{"compound": "AuAgPt2Sc4", "space_group": "R-3m, No. 166", "method": "DFT (r2SCAN)", "remark": "metallic, and in good metals electrons carry most of the heat", "ratio of bulk to shear moduli (K/G)": 3.43, "longitudinal wave speed cL [km/s]": 4.22, "transverse acoustic velocity [km/s]": 1.93, "mean sound speed [km/s]": 2.18, "T_Debye [K]": 245, "κL,min [W/mK]": 0.64}
{"compound": "Hf3NbV8", "space_group": "R3m", "method": "DFT (r2SCAN)", "saturation magnetisation μ_0M_s [T]": 0.17, "spin polarization at EF [%]": -14}
{"compound": "Li4As2O7 (lithium diarsenate)", "space_group": "P-1, No. 2", "method": "DFT (r2SCAN)", "ratio of bulk to shear moduli (K/G)": 1.77, "longitudinal wave speed cL [km/s]": 5.36, "transverse acoustic velocity [km/s]": 3.04, "mean sound speed [km/s]": 3.38, "T_Debye [K]": 445, "κL,min [W/mK]": 1.2}
{"compound": "SrMg2Al2N4", "space_group": "Cm", "method": "DFT (r2SCAN)", "Raman shift Δν̃ of the most intense peak [cm^-1]": 507, "integrated intensity of the strongest Raman line as a percentage of the total": 26, "scattering efficiency of the most intense Raman band [×10⁻⁹ per cm per sr]": 110, "spectrally integrated Raman efficiency (all bands) [×10⁻⁹ per cm per sr]": 430, "⟨ε∞⟩": 4.82}
{"compound": "tetragonal Ni3P(110)/tetragonal LaSF(001)", "method": "r²SCAN+rVV10", "shortest distance across the interface [Å]": 2.16, "interface dipole barrier [eV]": 0.20}
{"compound": "VPd5Pt5", "space_group": "P1", "method": "DFT (r2SCAN)", "average volume per atom [Å^3/atom]": 14.9}
{"compound": "LuAgRb2F6", "space_group": "I4/m, No. 87", "method": "DFT (r2SCAN)", "main component Vzz of the EFG tensor at Rb [×10²¹ V/m²]": -3.65, "asymmetry parameter η of the Rb EFG tensor": 0.00, "absolute value of the nuclear quadrupole coupling constant of rubidium [MHz]": 11.8, "highest-frequency Rb NQR line [MHz]": 5.88, "main component Vzz of the EFG tensor at Ag [×10²¹ V/m²]": 1.27, "asymmetry parameter η of the Ag EFG tensor": 0.00}
{"compound": "BaC2O4 (barium ethanedioate)", "space_group": "P-1, No. 2", "method": "r²SCAN + spin-orbit coupling", "spin-splitting energy ΔE (VB) [meV]": 0.00, "spin-splitting parameter α of the valence band [eV Å]": 0.00, "SOC-induced conduction-band spin splitting [meV]": 0.00, "CB spin-splitting coefficient α [eV Å]": 0.00}
{"compound": "KLiY2Cl8", "space_group": "P2/m", "method": "r²SCAN+rVV10", "average volume per atom [Å^3/atom]": 27.4}
{"compound": "CoB", "space_group": "Cmcm", "method": "DFT (r2SCAN)", "optical absorption per unit volume of a small spherical particle in water between 400 and 700 nm [μm²/μm³]": 12, "optical absorption per unit volume of a small spherical particle in water between 700 and 1350 nm [μm²/μm³]": 4.4}
{"compound": "GaAu4Sr", "space_group": "Cmcm, No. 63", "method": "DFT (r2SCAN)", "number of electrons in occupied 5d states per Au atom": 9.7, "occupied Au 5d band center relative to the Fermi level [eV]": -4.45, "number of electrons in occupied 4s states per Ga atom": 1.5, "occupied Ga 4s band center relative to the Fermi level [eV]": -6.59, "number of electrons in occupied 4p states per Ga atom": 2.5, "occupied Ga 4p band center relative to the Fermi level [eV]": -3.56}
{"compound": "C26H40FeN2O2", "space_group": "P-1, No. 2", "method": "r²SCAN+rVV10", "main component Vzz of the EFG tensor at N [×10²¹ V/m²]": -9.10, "asymmetry parameter η of the N EFG tensor": 0.05, "absolute value of the nuclear quadrupole coupling constant of nitrogen [MHz]": 4.50, "highest-frequency N NQR line [MHz]": 3.42, "main component Vzz of the EFG tensor at Fe [×10²¹ V/m²]": 12.7, "asymmetry parameter η of the Fe EFG tensor": 0.04}
{"compound": "CoNdSi3", "space_group": "I4mm, No. 107", "method": "DFT (r2SCAN)", "main component Vzz of the EFG tensor at Co [×10²¹ V/m²]": -1.78, "asymmetry parameter η of the Co EFG tensor": 0.00, "absolute value of the nuclear quadrupole coupling constant of cobalt [MHz]": 18.1, "highest-frequency Co NQR line [MHz]": 3.87}
{"compound": "InFe6Y12", "space_group": "Im-3, No. 204", "method": "DFT (r2SCAN)", "Fermi-level DOS projected onto Y 4d orbitals (per eV per Y atom)": 0.80, "Fermi-level DOS projected onto Fe 3d orbitals (per eV per Fe atom)": 0.56, "Fermi-level DOS projected onto In 5s orbitals (per eV per In atom)": 0.017, "Fermi-level DOS projected onto In 5p orbitals (per eV per In atom)": 0.36}
{"compound": "Cr2NiS4", "space_group": "C2/m, No. 12", "method": "DFT (r2SCAN)", "E_hull [meV per atom]": 10, "energy of cohesion [eV per atom]": 4.24, "crystallographic density Dx [g/cc]": 4.28}
{"compound": "SnGaV6", "space_group": "Pm-3, No. 200", "method": "DFT (r2SCAN)", "enthalpy of formation [eV per atom]": -0.18}
{"compound": "Nb3BrCl7", "space_group": "Cm, No. 8", "method": "r²SCAN+rVV10", "average volume per atom [Å^3/atom]": 22.9}
{"compound": "SbAsTe3", "space_group": "C2/m, No. 12", "system": "conduction electrons", "method": "HSE06 + spin-orbit coupling", "S at carrier concentration 1e+18 cm⁻³ and T = 600 K [μV/K]": -190, "S at carrier concentration 1e+19 cm⁻³ and T = 600 K [μV/K]": -338, "S at carrier concentration 1e+20 cm⁻³ and T = 600 K [μV/K]": -173, "S at carrier concentration 1e+21 cm⁻³ and T = 600 K [μV/K]": -47}
{"compound": "C4H20MnN2O10S2", "space_group": "P-1, No. 2", "method": "r²SCAN+U+rVV10", "first moment of the normalized nitrogen partial phonon density of states [cm^-1]": 792, "first moment of the normalized hydrogen partial phonon density of states [cm^-1]": 1719, "first moment of the normalized manganese partial phonon density of states [cm^-1]": 181, "first moment of the normalized carbon partial phonon density of states [cm^-1]": 838, "first moment of the normalized oxygen partial phonon density of states [cm^-1]": 410, "first moment of the normalized sulfur partial phonon density of states [cm^-1]": 491}
{"compound": "NiSrF6", "space_group": "R-3m, No. 166", "method": "hybrid DFT (HSE06)", "theoretical smallest direct gap [eV]": 3.746}
{"compound": "Al3CoZr3Ge2", "space_group": "P-62m, No. 189", "method": "r²SCAN + spin-orbit coupling", "spin contribution to the magnetization [T]": 0.11}
{"compound": "WMgSrRaO6", "space_group": "F-43m, No. 216", "method": "DFT (r2SCAN)", "⟨V_Bader⟩(Ra) [Å³]": 22.6, "⟨V_Bader⟩(Sr) [Å³]": 16.8, "⟨V_Bader⟩(Mg) [Å³]": 4.7, "⟨V_Bader⟩(W) [Å³]": 8.4, "⟨V_Bader⟩(O) [Å³]": 13.3}
{"compound": "BaTe2 (barium ditelluride)", "space_group": "I4/mcm, No. 140", "system": "conduction electrons", "method": "HSE06 + spin-orbit coupling", "maximum S²σ/τ at 300 K [×10¹⁰ W/(m K² s)]": 27, "maximum S²σ/τ at 600 K [×10¹⁰ W/(m K² s)]": 75, "maximum S²σ/τ at 900 K [×10¹⁰ W/(m K² s)]": 110}
{"compound": "amorphous In46Sn31Si17Ge6 oxide", "method": "r²SCAN+rVV10", "remark": "a learned potential made the glass", "constant-volume specific heat (harmonic approximation, 500 K) [J/g·K]": 0.476, "constant-volume specific heat (harmonic approximation, 600 K) [J/g·K]": 0.494}
{"compound": "Y3AlSe6", "space_group": "Cmc21", "method": "r²SCAN and r²SCAN+rVV10", "remark": "signs depend on the cell's orientation", "33 component of the linear electro-optic tensor r [pm/V]": 2.39, "23 component of the linear electro-optic tensor r [pm/V]": -1.47, "42 component of the linear electro-optic tensor r [pm/V]": -1.08, "51 component of the linear electro-optic tensor r [pm/V]": -0.87, "13 component of the linear electro-optic tensor r [pm/V]": -0.82}
{"compound": "Nd2O2Se (neodymium oxyselenide)", "space_group": "P-3m1, No. 164", "method": "DFT (r2SCAN)", "Froehlich coupling parameter of the electron polaron": 1.59, "polaron binding energy E_pol (electron) [meV]": 80, "electron effective mass including polaronic renormalisation [m_0]": 0.83, "αh": 2.01, "h⁺ polaron binding energy [meV]": 102, "polaron mass for holes [m_0]": 1.4}
{"compound": "Hg3(BO3)2 (mercury(II) orthoborate)", "space_group": "R-3c, No. 167", "method": "evGW0", "theoretical electronic band gap [eV]": 5.09}
{"compound": "Ba2GaO3Br", "space_group": "P4/nmm", "system": "on the lattice of Ba2InO3Br", "method": "DD-r²SCANH", "theoretical electronic band gap [eV]": 3.89}
{"compound": "GdCsO2", "space_group": "P63/mmc, No. 194", "method": "DFT (r2SCAN)", "E_hull [meV per atom]": 0.0, "energy of cohesion [eV per atom]": 5.41, "crystallographic density Dx [g/cc]": 7.01}
{"compound": "Bi3Pd12Ca", "space_group": "P4/mmm, No. 123", "method": "DFT (r2SCAN)", "reflectivity (450 nm) [%]": 63, "reflectivity (550 nm) [%]": 65, "reflectivity (633 nm) [%]": 64, "reflectivity (650 nm) [%]": 63}
{"compound": "AuRbI2Br6", "space_group": "P-1, No. 2", "method": "r²SCAN+rVV10", "theoretical electronic band gap [eV]": 1.01}
{"compound": "α-spodumene (AlLiSi2O6)", "method": "DFT (r2SCAN)", "main component Vzz of the EFG tensor at Li [×10²¹ V/m²]": -0.081, "asymmetry parameter η of the Li EFG tensor": 0.94, "absolute value of the nuclear quadrupole coupling constant of lithium [MHz]": 0.078, "highest-frequency Li NQR line [MHz]": 0.045, "main component Vzz of the EFG tensor at Al [×10²¹ V/m²]": 0.76, "asymmetry parameter η of the Al EFG tensor": 0.95}